* CaY2S4 (Pnma), Ca and Y on each other's sites, charge: 0: r²SCAN formation energy of a close antisite pair 0.29 eV
* A15 Nb3Al (Pm-3n), Al and Nb on each other's sites, charge: 0: r²SCAN formation energy of a close antisite pair -0.16 eV
* langasite-type BNGS, Ga and Si on each other's sites, charge: 0: r²SCAN formation energy of a close antisite pair 0.83 eV
* PdSbSe (P213), Pd and Sb on each other's sites, charge: 0: r²SCAN formation energy of a close antisite pair 2.27 eV
* Nb3AlC2 (P63/mmc), Al and Nb on each other's sites, charge: 0: r²SCAN formation energy of a close antisite pair 3.25 eV
* κ-Zr9Mo4O3, Mo and Zr on each other's sites, charge: 0: r²SCAN formation energy of a close antisite pair 2.11 eV
* ordered Cd0.75Zn0.25S (P-43m), Cd and Zn on each other's sites, charge: 0: r²SCAN formation energy of a close antisite pair -0.01 eV
* Ni2Ga3 (P-3m1), Ga and Ni on each other's sites, charge: 0: r²SCAN formation energy of a close antisite pair 1.87 eV
* AuSn (Pnma), Au and Sn on each other's sites, charge: 0: r²SCAN formation energy of a close antisite pair 0.79 eV
* PrZn3P3 (P63/mmc), Pr and Zn on each other's sites, charge: 0: r²SCAN formation energy of a close antisite pair 2.03 eV
* LaAuAl (Pnma), Al and Au on each other's sites, charge: 0: r²SCAN formation energy of a close antisite pair 0.23 eV
* M'-yttrium tantalate, Ta and Y on each other's sites, charge: 0: r²SCAN formation energy of a close antisite pair 2.64 eV
* ordered Mg0.25Hg0.75S (P-43m), Hg and Mg on each other's sites, charge: 0: r2SCAN+rVV10 formation energy of a close antisite pair -0.04 eV
* ordered ZnTe0.25Se0.75 (P-43m), Te and Zn on each other's sites, charge: 0: r2SCAN+rVV10 formation energy of a close antisite pair 5.79 eV
* Ce3Ru4Al12 (P63/mmc), Al and Ru on each other's sites, charge: 0: r²SCAN formation energy of a close antisite pair 1.37 eV
* orthorhombic palladium monogermanide, Ge and Pd on each other's sites, charge: 0: r²SCAN formation energy of a close antisite pair 2.01 eV